DFT results

When hexagonal BiPO4 in P3121, trigonal is calculated with r²SCAN, the D_calc is 5.51 g/cm^3, the decomposition energy ΔE_d (compound minus competing phases) is 10 meV per atom and the atomization energy per atom is 4.90 eV atom⁻¹. When it is measured, the density is 5.534 g/cm³ (ximengite, X-ray).

We ran r²SCAN on Ba2LiO3 in Immm, orthorhombic and found that its D_calc is 5.302 g/cm^3, its ⟨d_NN⟩ is 2.287 angstrom, its lattice parameter a is 3.739 angstrom, its length of lattice vector b is 4.048 angstrom, its cell parameter along the c axis is 13.64 angstrom and its average distance from the Li site to its 4 nearest neighbors is 2.085 angstrom.

We ran HSE on KBaBi in F-43m, cubic and found that its D_calc is 4.362 g/cm^3, its ⟨d_NN⟩ is 3.625 angstrom, its lattice parameter a is 8.372 angstrom and its average distance from the Bi site to its 8 nearest neighbors is 3.625 angstrom.

When Ti2TaC3 in Immm is calculated with r²SCAN, the D_calc is 8.26 g/cm^3, the decomposition energy ΔE_d (compound minus competing phases) is -4 meV per atom, the atomization energy per atom is 7.65 eV atom⁻¹ and the DOS at the Fermi level is 0.25 per eV per atom.

We ran r²SCAN+rVV10 on amorphous Hf79Al15La6 oxide (remark: a learned potential made the glass) and found that its material density is 8.516 g/cm^3, its Young's modulus is 139.082 GPa, its mean coordination of the cations is 6.163, its average bond distance is 2.108 angstrom and its formation energy per atom is -3.670 eV atom⁻¹.

We ran rVV10 on NbSe2 in R-3m, rhombohedral and found that its D_calc is 5.996 g/cm^3, its ⟨d_NN⟩ is 2.640 angstrom, its lattice parameter a is 3.512 angstrom, its cell parameter along the c axis is 19.51 angstrom and its average distance from the Nb site to its 6 nearest neighbors is 2.640 angstrom. In the lab, NbSe2 (2H, P63/mmc) shows a density of 6.3 g/cm³.

We ran r²SCAN on Ag3BiO4 in P63/mmc, hexagonal and found that its D_calc is 7.74 g/cm^3, its decomposition energy ΔE_d (compound minus competing phases) is 153 meV per atom, its atomization energy per atom is 3.15 eV atom⁻¹ and its DOS at the Fermi level is 0.46 per eV per atom.

We ran HSE on NaAgS in P63/mmc and found that its D_calc is 4.363 g/cm^3, its ⟨d_NN⟩ is 2.712 angstrom, its lattice parameter a is 4.321 angstrom, its cell parameter along the c axis is 7.671 angstrom and its average distance from the Na site to its 12 nearest neighbors is 3.147 angstrom.

When MgRhF5 in C2/c is calculated with r²SCAN, the D_calc is 4.11 g/cm^3.

When In3Al2GaN5As in Cm, monoclinic is calculated with r²SCAN, the D_calc is 5.756 g/cm^3, the ⟨d_NN⟩ is 2.039 angstrom, the lattice parameter a is 13.06 angstrom, the length of lattice vector b is 3.404 angstrom, the cell parameter along the c axis is 8.321 angstrom and the β (conventional cell) is 107.0 degrees.

When ZnInWOx glass (Zn:In:W = 60:24:16) is calculated with r²SCAN+rVV10 (remark: a learned potential made the glass), the material density is 6.40 g/cm^3.

We ran r²SCAN on Hf3MnN in Cmcm, orthorhombic and found that its D_calc is 12.25 g/cm^3, its decomposition energy ΔE_d (compound minus competing phases) is 35 meV per atom, its atomization energy per atom is 6.32 eV atom⁻¹ and its DOS at the Fermi level is 0.66 per eV per atom.

We ran r²SCAN+rVV10 on NaThS2 in R-3m, rhombohedral and found that its D_calc is 5.65 g/cm^3, its decomposition energy ΔE_d (compound minus competing phases) is 82 meV per atom, its atomization energy per atom is 5.28 eV atom⁻¹ and its DOS at the Fermi level is 0.64 per eV per atom.

We ran r²SCAN on Zr–Co glass (73 at.% Zr and 27 at.% Co) (remark: a learned potential made the glass) and found that its material density is 7.021 g/cm^3, its mean number of nearest neighbours is 12.393, its average bond distance is 3.033 angstrom and its formation energy per atom is -0.036 eV atom⁻¹.

When Na2AgNiF6 in P21/c, monoclinic is calculated with r²SCAN, the D_calc is 4.31 g/cm^3, the atomization energy per atom is 3.76 eV atom⁻¹ and the DOS at the Fermi level is 0.453 per eV per atom.

When SrW3 in Immm, orthorhombic is calculated with r²SCAN, the D_calc is 11.13 g/cm^3, the decomposition energy ΔE_d (compound minus competing phases) is 171 meV per atom, the atomization energy per atom is 6.25 eV atom⁻¹ and the DOS at the Fermi level is 0.50 per eV per atom.

When ZrB3 in Pmma, orthorhombic is calculated with r²SCAN, the D_calc is 5.38 g/cm^3, the decomposition energy ΔE_d (compound minus competing phases) is 60 meV per atom, the atomization energy per atom is 6.80 eV atom⁻¹ and the DOS at the Fermi level is 0.10 per eV per atom.

When Ba3Ir in P63/mcm, hexagonal is calculated with r²SCAN, the D_calc is 4.89 g/cm^3, the decomposition energy ΔE_d (compound minus competing phases) is 29 meV per atom, the atomization energy per atom is 3.51 eV atom⁻¹ and the DOS at the Fermi level is 0.77 per eV per atom.

We ran r²SCAN on a randomly mixed alloy of CuAlxFe1−xS2 (x = 0.25) in I-42d, tetragonal and found that its D_calc is 4.03 g/cm^3 and its excess volume relative to Vegard's law is 0.3 %.

We ran r²SCAN on MnPt15Sc16O56 in R-3m, rhombohedral and found that its D_calc is 8.00 g/cm^3, its decomposition energy ΔE_d (compound minus competing phases) is 3 meV per atom and its atomization energy per atom is 5.74 eV atom⁻¹.

When ErUC2 in R-3m is calculated with r²SCAN, the D_calc is 11.32 g/cm^3, the decomposition energy ΔE_d (compound minus competing phases) is -24 meV per atom and the DOS at the Fermi level is 0.36 per eV per atom.

When cubic double perovskite Sr2AlSbO6 is calculated with r²SCAN, the D_calc is 5.94 g/cm^3, the decomposition energy ΔE_d (compound minus competing phases) is -26 meV per atom and the atomization energy per atom is 5.44 eV atom⁻¹.

When HgSn2As2 in R-3m, rhombohedral is calculated with r²SCAN+rVV10, the D_calc is 7.70 g/cm^3.

When Y16In15AlO48 in P-1, triclinic is calculated with HSE, the D_calc is 6.44 g/cm^3 and the decomposition energy ΔE_d (compound minus competing phases) is 63 meV per atom.